BaPbO2S (P4/mmm) | DFT (PBE) | unit cell volume 102.6 Å³ | number of atoms in the cell 5
HfZr₂S₄Se₂ (P3̄m1) | rVV10 | volume of the unit cell 215.3 Å³ | number of atoms in the cell 9
W4C2SiGe (P-6m2) | DFT (PBEsol) | volume of the conventional unit cell 103.3 Å³ | number of atoms in the cell 8
Ta₃Au (Fm3̄m) | PET-OMAD-S (machine-learned potential) | cell volume (Z = 4) 276.8 Å³ | volume per atom 17.30 Å³
In₂AsSb (Cm) | DFT (r2SCAN) | cell volume 254.8 Å³ | number of formula units Z 2
Fe₁₂Co₃Ni (Pm3̄m) | DFT-LDA | volume of the conventional unit cell 169.2 Å³ | number of formula units Z 1
MoRu₂Ni (P4/mmm) | SOGGA | volume of the conventional unit cell (Z = 1) 51.79 Å³
CaAlGeH (R-3m) | r2SCAN+rVV10 | unit cell volume (hexagonal axes) 446.2 Å³ | number of atoms in the cell 24
In₂AgAu₃Sn₃ (P3m1) | DFT (r2SCAN) | unit cell volume (Z = 1) 212.4 Å³
CdIn₂SnO₆ (P6̄m2) | DFT (PBEsol) | unit-cell volume 137.3 Å³ | number of atoms in the cell 10 | volume per atom 13.73 Å³
BiBeCl₅ (C2/c) | r2SCAN+rVV10 | unit cell volume (56 atoms) 1422 Å³
CsVTe2 (C2/c) | PET-OMat-S (machine-learned potential) | cell volume V (16 atoms) 670.4 Å³
Rb₂SrCdP₂ (P4̄m2) | vdW-DF3-opt2 | cell volume (Z = 1) 185.0 Å³ | volume per atom 30.84 Å³
Gd2Mo4O15 (P-1) | r2SCAN+U | unit-cell volume (63 atoms) 958.9 Å³
In₂TlAl₂Sb₅ (Imm2) | r2SCAN+SOC | volume of the conventional unit cell 660.8 Å³ | number of formula units Z 2
HfPt2Ni (P4/mmm) | DFT-LDA | volume of the conventional unit cell (Z = 1) 57.49 Å³
AlVTe₂O₈ (P2₁/c) | rVV10 | unit cell volume (Z = 4) 633.1 Å³
RuCu2 (Cmcm) | DFT-LDA | volume of the conventional unit cell 142.5 Å³ | number of formula units Z 4
NiAuIn (Imma) | HISS+SOC | cell volume V (Z = 4) 216.4 Å³
MgZn₉Al₂ (I4₁/amd) | DFT (r2SCAN) | cell volume V 761.3 Å³ | number of formula units Z 4 | volume per atom 15.86 Å³
CaAl₃NOF₁₂ (R3m) | r2SCAN+rVV10 | unit cell volume (hexagonal axes, 54 atoms) 792.7 Å³ | volume per atom 14.68 Å³
PNCl2 (Cmc21) | PET-MAD-S 1.6+D3(BJ) (machine-learned potential) | volume of the conventional unit cell (Z = 4) 362.0 Å³
rutile-type tungsten(IV) oxide | DFT (PBEsol) | volume of the conventional unit cell 65.24 Å³ | number of atoms in the cell 6
Sc₃GeS₂ (Immm) | DFT (r2SCAN) | cell volume V 226.7 Å³ | number of formula units Z 2